DFT results

Task: estimate the GW (G0W0 from r²SCAN) result for C$_2$N$_2$ in Pbca, #61 (-1% equibiaxial strain in (001)).
Answer: calculated band gap 9.0 eV

Q: What does HSE06+D3 give for C$_{10}$H$_{15}$N$_3$S$_8$ in P1, #1?
A: The calculated band gap is 2.6 eV.

Q: What does r2SCAN give for KN3 in R-3m?
A: The calculated band gap is 4.7 eV.